DFT results

1. lithium hafnium oxide (Li2HfO3) in C2/c, Nd(Li) defect, Wyckoff 4e, x = 0, y = 0.24, z = 0.25: r2SCAN with HSE06 band edges FWHM at 300 K of the luminescence from hole capture by a centre of charge +1 0.66 eV
2. ordered Hf0.5Zr0.5O2 in P21, Y(Zr) defect: r2SCAN with HSE06 band edges luminescence band width at 300 K for capture of an electron by the defect with charge 0 0.62 eV
3. Ta2O3(TeO3)2 in P21/c, Te(i) defect: r2SCAN with HSE06 band edges (remark: further charges may be stable) luminescence band width at 300 K for capture of an electron by the defect with charge +3 0.58 eV
4. Aurivillius-phase CaBi2Ta2O9 in Cmc21, Mn(Ta) defect: r2SCAN with HSE06 band edges (remark: further charges may be stable) FWHM at 300 K of the luminescence from hole capture by a centre of charge -2 0.70 eV
5. gamma-TaON, Co(Ta) defect, Wyck. 4i, x/a = 0.19, y/b = 0, z/c = 0.8: r2SCAN with HSE06 band edges luminescence band width at 300 K for capture of an electron by the defect with charge -1 0.51 eV
6. X2-Lu2SiO5, Zr(Lu) defect, 8f (0.14, 0.12, 0.84): r2SCAN with HSE06 band edges FWHM at 300 K of the luminescence from hole capture by a centre of charge 0 0.74 eV
7. magnesium titanium oxide (Mg6TiO8) in Fm-3m, F(O) defect, Wyckoff 24e, x = 0.23, y = 0, z = 0: r2SCAN with HSE06 band edges (remark: further charges may be stable) FWHM at 300 K of the luminescence from hole capture by a centre of charge 0 0.68 eV
8. tetragonal LaVO4 in I41/amd, interstitial La: r2SCAN with HSE06 band edges (remark: further charges may be stable) FWHM at 300 K of the luminescence from hole capture by a centre of charge +2 0.73 eV
9. alpha-Al2O3 in R-3c, P(O) defect: r2SCAN with HSE06 band edges (remark: further charges may be stable) FWHM at 300 K of the luminescence from hole capture by a centre of charge -1 0.78 eV
10. magnesium vanadium nitride (Mg2VN3) in Cmc21, O(N) defect, on the 8b lattice site at 0.15, 0.18, 0.58: r2SCAN with HSE06 band edges (remark: further charges may be stable) FWHM at 300 K of the luminescence from hole capture by a centre of charge 0 0.53 eV
11. barium scandium oxide (Ba3Sc4O9) in R-3m, Sc(i) defect: r2SCAN with HSE06 band edges (remark: further charges may be stable) FWHM at 300 K of the luminescence from hole capture by a centre of charge +2 0.57 eV
12. ZrO2 in Pca21, F on O's site, site 4a at 0.13 0.43 0.36: HSE06 hybrid DFT (remark: further charges may be stable) FWHM at 300 K of the luminescence from hole capture by a centre of charge 0 0.64 eV